Calculated properties

PBE+D3(BJ) gives AsSb3Se2Te4 in R3m a unit cell volume (hexagonal axes) of 853.8 Å³, a number of formula units Z of 3 and a volume per atom of 28.46 Å³. revPBE predicts that C15 Ir<sub>2</sub>Sc in Fd-3m has a unit cell volume (Z = 8) of 410.4 Å³.